Computed values

Calculations on La2ScGa (No. 11) with r2SCAN yield a ρλ along the worst axis of 59.0 ×10⁻¹⁶ Ω m².
Calculations on CrNi6Rh2 (C2/m) with r2SCAN yield a ρλ along the worst axis of 10.2 ×10⁻¹⁶ Ω m² and a charge-current spin polarization Pj of -6 %.
Calculations on ScCu12 (I4/mmm) with r2SCAN yield a ρλ along the worst axis of 14.2 ×10⁻¹⁶ Ω m².
With r2SCAN, we obtain for YZr2Zn9 (R-3m) a ρλ along the worst axis of 17.0 ×10⁻¹⁶ Ω m² and a charge-current spin polarization Pj of -11 %.
With r2SCAN+rVV10, we obtain for La3YAs4 (No. 65) a ρλ along the worst axis of 513 ×10⁻¹⁶ Ω m².
Calculations on MoNiGa (No. 74) with r2SCAN yield a ρλ along the worst axis of 18.8 ×10⁻¹⁶ Ω m².
Calculations on RbAu2Pb2 (No. 12) with r2SCAN yield a ρλ along the worst axis of 70.7 ×10⁻¹⁶ Ω m².
Calculations on Sc4CO (No. 74) with r2SCAN yield a ρλ along the worst axis of 18.6 ×10⁻¹⁶ Ω m².
With r2SCAN, we obtain for La8Rh5Ag (No. 82) a ρλ along the worst axis of 83.4 ×10⁻¹⁶ Ω m².
With r2SCAN, we obtain for Ta3Mn8Si (P3m1) a ρλ along the worst axis of 37.8 ×10⁻¹⁶ Ω m².
With r2SCAN, we obtain for HfRhSn (P-62m) a ρλ along the worst axis of 317 ×10⁻¹⁶ Ω m².
Calculations on V2CrMn3 (No. 123) with r2SCAN yield a ρλ along the worst axis of 15.5 ×10⁻¹⁶ Ω m² and a charge-current spin polarization Pj of 95 %.
Calculations on BaYbMgAs2 (No. 36) with r2SCAN+rVV10 yield a ρλ along the worst axis of 655 ×10⁻¹⁶ Ω m².
With r2SCAN, we obtain for AgAu2In2 (No. 59) a ρλ along the worst axis of 16.0 ×10⁻¹⁶ Ω m².
With r2SCAN, we obtain for NdNi2P2 (No. 139) a ρλ along the worst axis of 16.3 ×10⁻¹⁶ Ω m².
With r2SCAN+rVV10, we obtain for ZnGa3Sb4 (No. 121) a ρλ along the worst axis of 27.5 ×10⁻¹⁶ Ω m².
Calculations on Ti3NbMo (No. 12) with r2SCAN yield a ρλ along the worst axis of 23.4 ×10⁻¹⁶ Ω m².
With r2SCAN, we obtain for HfRh4 (I4/m) a ρλ along the worst axis of 13.7 ×10⁻¹⁶ Ω m².
With r2SCAN, we obtain for Ni2Au2Zn3 (No. 12) a ρλ along the worst axis of 10.1 ×10⁻¹⁶ Ω m².
Calculations on orthorhombic chromium monoboride with r2SCAN yield a ρλ along the worst axis of 13.1 ×10⁻¹⁶ Ω m².
With r2SCAN, we obtain for Y5RuIr2 (No. 55) a ρλ along the worst axis of 34.8 ×10⁻¹⁶ Ω m².
With r2SCAN, we obtain for Sc4Nb2In3N3 (No. 15) a ρλ along the worst axis of 150 ×10⁻¹⁶ Ω m².
Calculations on La2NiZn3Ge4 (No. 115) with r2SCAN yield a ρλ along the worst axis of 46.1 ×10⁻¹⁶ Ω m².
With r2SCAN, we obtain for YRhGa4 (Pmma) a ρλ along the worst axis of 35.0 ×10⁻¹⁶ Ω m².